Calculated properties

r²SCAN+rVV10 gives SiSb (space group #12) a ⟨V_Bader⟩(Si) of 20.9 Å^3 and a ⟨V_Bader⟩(Sb) of 35.1 Å^3.
r²SCAN gives La2Pt3Zn6 (space group #189) a ⟨V_Bader⟩(La) of 20.9 Å^3, a ⟨V_Bader⟩(Pt) of 25.4 Å^3 and a ⟨V_Bader⟩(Zn) of 15.3 Å^3.
r²SCAN+rVV10 predicts that BaAu2SbSe4 (space group I222) has a ⟨V_Bader⟩(Ba) of 28.9 Å^3, a ⟨V_Bader⟩(Au) of 27.2 Å^3, a ⟨V_Bader⟩(Sb) of 23.8 Å^3 and a ⟨V_Bader⟩(Se) of 31.2 Å^3.
r²SCAN+U gives Mg2CrNb2O8 (space group C2/c) a ⟨V_Bader⟩(Mg) of 4.7 Å^3, a ⟨V_Bader⟩(Cr) of 9.5 Å^3, a ⟨V_Bader⟩(Nb) of 9.3 Å^3 and a ⟨V_Bader⟩(O) of 13.5 Å^3.